Crystal & Symmetry & Theory & Remark & Result \\
\hline
rhombohedral cesium tetrathioantimonate (Cs3SbS4) & R3c, no. 161 & r²SCAN & - & net moment per formula unit 0.00 μB \\
cubic Cs2TeSe3 & P2_13, no. 198 & r2SCAN+rVV10 & - & total magnetic moment 0.00 μB/formula unit \\
hexagonal La3BiN & P6_3/mmc, no. 194 & r2SCAN+rVV10 & the magnetic order is undecided & total magnetic moment 0.55 μB per formula unit \\
Y5Bi2O6F9 & Pc & r²SCAN & - & total magnetic moment 0.00 μB/formula unit \\
orthorhombic CsNaCrO3 & Cmcm, no. 63 & r²SCAN & another spin order may be lower & net magnetic moment 2.00 μB per formula unit \\
cubic RePd7 & Fm-3m, no. 225 & r²SCAN & - & magnetic moment per formula unit 2.15 μB \\
CoRhAl2 & Fm-3m & r²SCAN & - & net moment m per formula unit 0.00 μ_B \\
Ta3Al2C & P4132 & r²SCAN & - & total magnetic moment 0.00 μB per formula unit \\
tetragonal Cs3FeS4 & I4/mmm, no. 139 & vdW-DF-C09 & not the ground state & magnetic moment 4.10 μB/formula unit \\
hexagonal Na6FeS4 & P6_3mc, no. 186 & r²SCAN & - & magnetic moment per formula unit 0.00 μB \\
Al2TeO6 & P42/mnm & r²SCAN & - & magnetic moment 0.00 μB/formula unit \\
rhombohedral Zr5ReOs4 & R-3m, no. 166 & r²SCAN & - & net moment 0.00 μB/formula unit \\
Sc4Sb3 & I-43d & r²SCAN & - & net magnetic moment 2.93 μB/formula unit \\
orthorhombic Y3In5 & Cmcm, no. 63 & r2SCAN+rVV10 & - & total spin moment 0.00 μB/formula unit \\
cubic NpSi3 & Pm-3m, no. 221 & r²SCAN & - & magnetic moment per formula unit 0.00 μB \\
rhombohedral Mg2Al2C2S & R-3m, no. 166 & HSE06+D3 & - & net moment per formula unit 0.00 μB \\